First-principles data

CCo₂RuZn [P4/mmm, #123] was studied in r2SCAN meta-GGA, where its energy above hull equals 148 meV/atom, its cohesive energy equals 4.87 eV/atom, its states at Fermi level equals 0.54 per eV per atom, its unenhanced Sommerfeld coefficient equals 6.40 mJ/(mol K²) and its density equals 8.75 g/cm³.